Simulation summary

LaSn2BiO6 in R-3, on the lattice of LaSn2TaO6 by r²SCAN => CBM effective mass 0.89 m₀